First-principles data

| Compound | Space group | System | Method | Remark | Strain energy [meV/atom] | Shearing stress [GPa] |
|---|---|---|---|---|---|---|
| IrMn | P4/mmm | +2.4% shear strain between [110] and [001] | HSE06 hybrid DFT | doubtful | 2.986 | 2.737 |